DFT results

We ran DFT (r2SCAN) on BiGaO$_3$(110) surface [Pmc2$_1$, #26] and found that its surface formation energy is 0.83 J/m2.
When LiO$_{21}$Sr$_3$Ta$_3$Ti$_5$(110) surface [Cmc2$_1$, #36] is calculated with DFT (r2SCAN), the surface formation energy is 1.21 J/m2.
When spinel Cr$_2$CuSe$_4$(210) surface is calculated with DFT (r2SCAN), the surface formation energy is 0.78 J/m2.
When AgCu$_2$Y$_3$(110) surface [P4/mmm, #123] (d$_{slab}$ = 9.8 Å) is calculated with N12 (remark: doubtful: it includes the strain energy of another functional's geometry), the surface formation energy is 1.19 J/m2.